With r²SCAN, we obtain for Au4InSn12 (Im-3, no. 204) a unit cell volume of 898.3 Å³ and a number of formula units Z of 2.

Calculations on As2O5Ti (P-42_1m, no. 113) with HSE yield a conventional cell volume (Z = 2) of 395.5 Å³ and a volume per atom of 24.72 Å³.

With GGA-PBEsol, we obtain for Mg2S3Te3Zn4 (Cm, no. 8) a volume of the unit cell (Z = 2) of 593.6 Å³.

With r2SCAN+D3(BJ), we obtain for ilmenite-type GeO3Zn (R-3, no. 148) a volume of the conventional unit cell (hexagonal axes) of 293.1 Å³ and a number of formula units Z of 6.

Calculations on O6SiSnZn2 (R3, no. 146) with r2SCAN+rVV10 yield a volume of the unit cell (hexagonal axes) of 301.0 Å³, a number of formula units Z of 3 and a volume per atom of 10.03 Å³.

Calculations on MgSe2Te3Zn4 (R3m, no. 160) with r²SCAN yield a cell volume V (hexagonal axes) of 812.7 Å³, a number of atoms in the cell of 30 and a volume per atom of 27.09 Å³.

Calculations on CdF6PdRb (Imma, no. 74) with r²SCAN yield a unit-cell volume of 576.7 Å³, a number of formula units Z of 4 and a volume per atom of 16.02 Å³.

Calculations on hexagonal CdSe with PET-OMat-S+D3(BJ) (machine-learned potential) yield a unit cell volume of 114.9 Å³ and a number of formula units Z of 2.

Calculations on NiO4S (Cmcm, no. 63) with r2SCAN+rVV10 yield a cell volume (24 atoms) of 250.8 Å³.

With GGA-PBEsol, we obtain for As2In2ORb2 (C2/m, no. 12) a cell volume V (14 atoms) of 379.6 Å³.

Calculations on Sr2PdGa10 (I4/mmm) with r²SCAN yield a unit-cell volume of 519.7 Å³ and a number of atoms in the cell of 26.

Calculations on Cu4Te4Ti (I-42m, no. 121) with r2SCAN+rVV10 yield a unit cell volume of 420.1 Å³ and a number of formula units Z of 2.